DFT results

Task: estimate the GGA-PBE result for cubic lithium iodide ((001)-plane biaxial strain: -0.75%).
Answer: orientationally averaged effective hole mass (harmonic average) 0.663 m_e

Task: estimate the r²SCAN result for MnCo2Rh3 in P4/mmm.
Answer: maximum local magnetic moment 3.67 Bohr magnetons, magnetic polarization J 0.39 T, absolute DOS spin polarization at E_F 48 % and ferromagnetic stabilization energy relative to the lowest competing magnetic order -83 meV per magnetic atom

Q: What does GGA-PBEsol give for AlTiC2 in R-3m?
A: The electronic density of states near the Fermi level (within about 0.2 eV) is 0.443 states/eV per atom, the mean Fermi velocity ⟨v_F⟩ is 4.668 10⁵ m/s, the Hill-averaged shear modulus G_H is 99.68 GPa, the Hill Young's modulus E_H is 260.9 GPa, the c11 is 386.0 GPa and the c12 is 143.7 GPa.

Task: estimate the r²SCAN result for Cs2AuAs in P3121.
Answer: average volume per atom 40.0 Å³/atom